When Mn on Ba's site in cubic BaF2 (Fm-3m) is calculated with r²SCAN with HSE06 band edges, the transition level below conduction band (+3/+2) is 8.59 eV, the transition level above valence band (+2/+1) is 2.87 eV, the transition level below conduction band (+2/+1) is 5.90 eV, the transition level above valence band (+1/0) is 3.67 eV and the transition level below conduction band (+1/0) is 5.09 eV.
When W vacancy in WSeS (P-6m2) (site 1d at 1/3 2/3 0.5) is calculated with HSE06 (remark: further charges may be stable), the transition level below conduction band (+1/0) is 1.03 eV, the transition level above valence band (0/-1) is 0.86 eV and the transition level below conduction band (0/-1) is 0.31 eV.
When Al on Zn's site in ZnS (P3m1) (site 1b at 1/3 2/3 0.38) is calculated with HSE06, the transition level below conduction band (+1/0) is 0.04 eV. Experimentally, ZnS (phase not stated) has a defect level below the conduction band of 100 meV (for Al, donor).
When Li substituting for Hf (Li_{Hf}) in o-hafnia (Pca21) is calculated with r²SCAN with HSE06 band edges, the transition level below conduction band (+1/0) is 5.28 eV, the transition level above valence band (0/-1) is 0.98 eV, the transition level below conduction band (0/-1) is 5.11 eV, the transition level above valence band (-1/-3) is 1.56 eV and the transition level below conduction band (-1/-3) is 4.52 eV.